According to HSE06, triclinic BeSi₄O₉ (P1̄, no. 2) has a unit cell volume (Z = 2) of 376.0 Å³.

At the r²SCAN level, ScGe2 (Cmcm) shows a unit cell volume (Z = 4) of 220.8 Å³.

According to r²SCAN, tetragonal Cd₂Zn₃Se₅ (I4̄m2, no. 119) has a unit cell volume (20 atoms) of 500.8 Å³ and a volume per atom of 25.04 Å³.

At the r²SCAN level, BaPdAlSi2 (I4mm) shows a unit cell volume (10 atoms) of 208.2 Å³ and a volume per atom of 20.82 Å³.

At the r²SCAN level, trigonal Rb₂Sc₆Se₉ (P3̄1m, no. 162) shows a unit cell volume of 446.6 Å³ and a number of formula units Z of 1.

At the r²SCAN level, rhombohedral Y₃As₂ (R3̄m, no. 166) shows a unit cell volume (hexagonal axes) of 420.3 Å³, a number of atoms in the cell of 15 and a volume per atom of 28.02 Å³.

At the r²SCAN level, tetragonal Sc₄GaS₃ (I4/mmm, no. 139) shows a unit cell volume (Z = 2) of 297.4 Å³.

At the r²SCAN level, orthorhombic Fe₃NiAs₄ (Pmc2₁, no. 26) shows a unit cell volume of 225.6 Å³ and a number of atoms in the cell of 16.